{"compound": "MgInGa6", "space_group": "P4/mmm", "method": "r2SCAN meta-GGA", "CIELAB lightness L*": 96, "a* value": 0.00, "CIELAB b*": 0.00, "colour coordinate C* (CIELAB)": 0.00}
{"compound": "MgCdS2", "space_group": "P3m1", "system": "at 300 K", "method": "r2SCAN meta-GGA", "lattice heat conductivity [W/m-K]": 14, "lattice thermal conductivity κ_pure of isotopically pure material [W/m-K]": 14, "κ_lat (grain size 100 nm) [W/m-K]": 7.0, "lattice component of thermal diffusivity [mm²/s]": 8.8, "volumetric heat capacity at constant volume [MJ/(m³ K)]": 1.56, "heat-capacity-weighted mean anharmonic linewidth relative to frequency (%)": 1.1}